Calculated properties

Within rev-vdW-DF2, Sn$_3$CuO$_4$ [P4mm, #99] is found to have a cell volume V of 134.1 Å³ and a number of formula units Z of 1.
BiAg$_3$S$_4$ [C2/m, #12] was studied in r2SCAN, where its cell volume V (Z = 2) equals 331.8 Å³ and its volume per atom equals 20.73 Å³.
BaY2CuO5 [Pnma] was studied in HSE06+D3, where its cell volume V (Z = 4) equals 474.8 Å³ and its volume per atom equals 13.19 Å³.
Within r2SCAN, HfTa3N4 [Pm-3m] is found to have a cell volume V (Z = 1) of 86.72 Å³.